Calculated properties

With HSE06, we obtain for Ba6ThO8 (Fm-3m, No. 225) a calculated direct band gap of 4.07 eV, a mass per unit volume of 5.97 g/cm^3 and an energy relative to competing phases of 21 meV/atom.
Calculations on V2Fe (P-3m1, No. 164) with HISS (remark: without LO-TO splitting) yield a highest phonon wavenumber at q = 0 (without LO–TO splitting) of 336 cm^-1.